Simulation summary

| Compound | Space group | Case | Functional | Remark | Result | experimental value |
|---|---|---|---|---|---|---|
| Cr4CuAgSe8 | F-43m | - | r2SCAN | - | rigidity modulus 22.1 GPa; Young's modulus E 60.5 GPa; Poisson's ratio 0.37; crystal density 5.76 g/cm³; bulk modulus B 75.4 GPa; universal anisotropy factor A_U 0.06 | - |
| BaSrO4 | Cmmm | -0.5% biaxial strain in the (100) plane | LDA | without LO-TO splitting | highest optical phonon frequency at Γ 961 cm⁻¹ | - |
| (110) CsBC3BrF9 surface | P213 | terminated by F (out of CF) over half a layer of F, half a layer of F, half a layer of F, F, C (out of CF) and C | r2SCAN | - | Δz of surface F (positive away from the slab center) 0.01 Å | - |
| Ni3Ge4 | C2/m | - | r2SCAN | - | rms Fermi velocity 0.52 ×10⁶ m/s; electron–phonon coupling-weighted log-average phonon energy ħω_log 15 meV; root-mean-square phonon energy ħω_2 weighted by electron–phonon coupling 19 meV; λ⟨ω²⟩ 150 meV²; phonon energy ħω where cumulative λ(ω) reaches λ/2 17 meV; maximum phonon energy 38 meV | - |
| Sb2Te2Se | R3m | - | r2SCAN+rVV10 and r2SCAN | signs depend on the cell's orientation | piezoelectric charge constant (d15) -66.1 pC/N; piezoelectric charge constant (d22) 45.9 pC/N; piezoelectric charge constant (d31) 2.7 pC/N; piezoelectric charge constant (d33) -24.2 pC/N | - |
| Sc4SbAsSe2 | P2/m | - | r2SCAN | - | scandium 3d occupation number per atom 1.9; mean energy of the filled scandium 3d states measured from the Fermi level -3.09 eV; antimony 5s occupation number per atom 1.6; mean energy of the filled antimony 5s states measured from the Fermi level -10.12 eV; antimony 5p occupation number per atom 4.0; mean energy of the filled antimony 5p states measured from the Fermi level -3.11 eV | - |
| Ce2NSCl2 | Pmc21 | - | r2SCAN+rVV10 | - | μ_0M_s 0.095 T; spin polarization at the Fermi level 100 % | - |
| FeRuZrGe | F-43m | - | r2SCAN | doubtful | m_e* 0.79 m_e | - |
| Cu2AgPSe4 | I-42m | Mg on the Cu site (MgCu) | r2SCAN with HSE06 band edges | further charges may be stable | trap level E_t − E_v (+1/0) 1.24 eV; trap depth E_c − E_t (+1/0) 0.01 eV | - |
| In2IrCa8 | C2/m | - | r2SCAN | - | CIELAB lightness L* 79; redness (a*) -1; CIELAB b* (+ yellow, − blue) 3; CIELAB chroma C* 4 | - |
| Al5Ga6 | C2/m | - | r2SCAN | - | N(E_F) 0.36 per eV per atom | - |
| h-boron nitride | P63/mmc | - | LDA | - | calculated E_g 4.06 eV | band gap 5.8 eV (hexagonal, direct) |
| Y4GaN3 | P63/mmc | - | r2SCAN | - | crystal density 5.64 g/cm³; formation energy with respect to competing phases 83 meV/atom; cohesive energy (E_coh) 5.79 eV per atom; N(E_F) 0.22 per eV per atom | - |
| V2O6As | P212121 | - | r2SCAN+U | - | electron effective mass m_e* along the a direction 2.1 m_e; electron effective mass m_e* along the b direction 16 m_e | - |
| potassium beryllium phosphate | Pna21 | Al on the Be site (AlBe), defect formation energy minimized over growth conditions | r2SCAN with HSE06 band edges | - | formation energy for E_F in the middle of the band gap 0.17 eV | - |
| AgAu2 | I4/mmm | - | r2SCAN | metallic, and in good metals electrons carry most of the heat | bulk/shear modulus ratio 5.40; v_l 3.27 km/s; v_t 1.26 km/s; Debye-averaged speed of sound 1.43 km/s; Debye temperature T_D 164 K; minimum lattice contribution to the thermal conductivity 0.48 W/(m·K) | - |